Simulation summary

Compound & Space group & Functional & Remark & Result \\
\hline
Y4ON3 & Pm-3m & r2SCAN & - & unit-cell volume 115.1 Å³; number of formula units Z 1 \\
SrGa$_4$Se$_7$ & Pc, monoclinic & r2SCAN+rVV10 & - & volume of the conventional unit cell 630.0 Å³; number of formula units Z 2 \\
PrUTe6 & Amm2 & r2SCAN+rVV10 & - & unit cell volume 499.8 Å³; number of formula units Z 2; volume per atom 31.24 Å³ \\
In$_2$B$_2$P$_3$As & P3m1, trigonal & rev-vdW-DF2 & - & unit cell volume 144.5 Å³; number of formula units Z 1 \\
TaVN$_2$ & P$\bar{6}$m2, hexagonal & PET-OMAD-S (machine-learned potential) & - & unit cell volume 38.35 Å³; number of atoms in the cell 4 \\
Ga$_3$Al$_4$P$_6$Sb & R3m, rhombohedral & PET-MAD-S 1.6 (machine-learned potential) & - & unit cell volume (hexagonal axes) 902.8 Å³; number of formula units Z 3; volume per atom 21.49 Å³ \\
YTiTaO$_6$ & P$\bar{3}$1c, trigonal & vdW-DF-cx & - & volume of the unit cell (18 atoms) 222.3 Å³ \\
La8SiGe7 & Cm & HSE03 & - & volume of the conventional unit cell 857.9 Å³; number of atoms in the cell 32 \\
YInN2 & P4/nmm & PET-OMAD-S (machine-learned potential) & - & volume of the unit cell 107.8 Å³; number of atoms in the cell 8 \\
CoRh2Ni3Zn6 & Immm & SOGGA & - & cell volume (Z = 2) 286.6 Å³; volume per atom 11.94 Å³ \\
Sc$_2$InTe$_2$S$_2$ & C2/m, monoclinic & HSE06 & doubtful: it relaxed to a cell whose proportions differ from the given one's by over 8% & unit cell volume 395.5 Å³; number of atoms in the cell 14 \\
Na$_4$WSe$_4$S & P$\bar{1}$, triclinic & r2SCAN & - & volume of the conventional unit cell (20 atoms) 574.6 Å³; volume per atom 28.73 Å³ \\
MgCd3Se4 & P-43m & rev-vdW-DF2 & - & cell volume V 226.9 Å³; number of atoms in the cell 8 \\
Pb$_{31}$FeSe$_{32}$ & Fmm2, orthorhombic & r2SCAN+rVV10 & - & volume of the conventional unit cell (256 atoms) 7360 Å³ \\
orthorhombic tridymite (SiO2) & C2221 & MACE-MPA-0 (machine-learned potential) & - & cell volume V 379.1 Å³; number of formula units Z 8 \\
Al4 Ga1 In1 N12 Sc6 & Cm, #8 & PBEsol & - & unit-cell volume 612.5 Å³; number of atoms in the cell 48 \\
Pb2CdI6 & P-31m & LDA & - & conventional cell volume (Z = 1) 340.2 Å³ \\
InGaSb$_2$ & P4/mmm, tetragonal & PBE & - & unit cell volume 104.4 Å³; number of formula units Z 1; volume per atom 26.11 Å³ \\
Mg9PtAu8Sn5Ge4 & I-4m2 & r2SCAN & - & unit cell volume 1133 Å³; number of formula units Z 2 \\
Mg$_3$Zn$_2$O$_5$ & C2/m, monoclinic & rigid-ion Morse (force field) & - & volume of the unit cell 186.7 Å³; number of formula units Z 2; volume per atom 9.335 Å³ \\
monoclinic CoKCsCl4 & P2_1/m, monoclinic & r2SCAN+U+rVV10 & - & volume of the unit cell 411.6 Å³; number of atoms in the cell 14 \\
V$_6$AuSb & Pm$\bar{3}$, cubic & r2SCAN & - & volume of the unit cell 121.2 Å³; number of formula units Z 1 \\
MgAl$_4$O$_7$ & C2/c, monoclinic & r2SCAN & - & cell volume V (Z = 4) 540.5 Å³ \\
SrCuGe$_2$ & P2$_1$/m, monoclinic & PBEsol & - & unit cell volume 161.0 Å³; number of formula units Z 2 \\
YC & P6$_3$/mmc, hexagonal & r2SCAN & - & unit cell volume 66.88 Å³; number of formula units Z 2 \\
La$_2$SnS$_5$ & Pbam, orthorhombic & r2SCAN+rVV10 & - & unit cell volume 359.5 Å³; number of formula units Z 2; volume per atom 22.47 Å³ \\
Nb$_4$Mo$_8$IrRh$_3$ & Cm, monoclinic & SevenNet-0 (machine-learned potential) & - & volume of the unit cell (Z = 2) 517.0 Å³ \\
Zr$_5$Co & P4/mmm, tetragonal & PET-OMat-S (machine-learned potential) & - & cell volume V (Z = 1) 124.8 Å³ \\
PrNiIn$_2$ & Cmcm, orthorhombic & r2SCAN & - & unit cell volume (Z = 20) 1767 Å³; volume per atom 22.09 Å³ \\
Cd$_3$V$_2$O$_8$ & Pmc2$_1$, orthorhombic & PBE+U & - & unit-cell volume (Z = 2) 384.5 Å³ \\
CoNi3Cu2Sn2 & Fmmm & PBEsol & - & volume of the unit cell 407.4 Å³; number of atoms in the cell 32 \\
LaAgZnTeO$_6$ & P2$_1$, monoclinic & r2SCAN & - & unit cell volume (20 atoms) 247.8 Å³; volume per atom 12.39 Å³ \\